DFT-r2SCAN predicts that La2Mo3O12 (lanthanum(III) molybdate) in No. 113 has a largest linear electro-optic coefficient of 3.86 pm/V, a maximum n³r of 21.8 pm/V and a highest n³r normalized by the relative permittivity in the field direction of 2.41 pm/V.
DFT-r2SCAN predicts that B2AsP in No. 122 has a largest linear electro-optic coefficient of 0.50 pm/V, a maximum n³r of 13.8 pm/V and a highest n³r normalized by the relative permittivity in the field direction of 1.50 pm/V.
DFT-r2SCAN gives LaWBO6 in No. 4 a largest linear electro-optic coefficient of 3.83 pm/V, a maximum n³r of 28.6 pm/V and a highest n³r normalized by the relative permittivity in the field direction of 1.95 pm/V.
r2SCAN and r2SCAN+rVV10 predicts that lizardite (Mg3Si2O5(OH)4) in No. 157 has a largest linear electro-optic coefficient of 2.28 pm/V, a maximum n³r of 8.69 pm/V and a highest n³r normalized by the relative permittivity in the field direction of 2.15 pm/V.
r2SCAN and r2SCAN+rVV10 gives InAlP2S8 in No. 16 a largest linear electro-optic coefficient of 2.62 pm/V, a maximum n³r of 19.9 pm/V and a highest n³r normalized by the relative permittivity in the field direction of 3.51 pm/V.
r2SCAN and r2SCAN+rVV10 gives BaZnSnS4 in No. 43 a largest linear electro-optic coefficient of 2.29 pm/V, a maximum n³r of 24.3 pm/V and a highest n³r normalized by the relative permittivity in the field direction of 3.24 pm/V.
DFT-r2SCAN gives Ba8PtSi2O14 in No. 12 a largest linear electro-optic coefficient of 0.00 pm/V, a maximum n³r of 0.00 pm/V and a highest n³r normalized by the relative permittivity in the field direction of 0.00 pm/V.